When WTa2Te2Se4 (space group P3m1, #156) is calculated with r2SCAN+rVV10, the degree of transport spin polarisation is 3 %.
We ran DFT-PBEsol on intermetallic MgV2Rh3 (space group P4/mmm, #123) and found that its frequency of the lowest Γ-point optical mode (negative values denote imaginary frequencies) is 88.69 cm⁻¹.